Calculated properties

We ran r2SCAN meta-GGA on YCoNi4 in P-6m2, #187 and found that its theoretical density is 7.90 g/cm³ and its cohesive energy is 4.78 eV/atom.
When a neutral vanadium antisite on the silicon site (site 1 of 2) in VTi3Si4 in Pmmm, #47 (supercell of 32 atoms) is calculated with DFT (PBEsol), the average outward displacement of the defect's nearest neighbors is -0.017 Å and the maximum host-atom displacement Δr_max is 0.140 Å.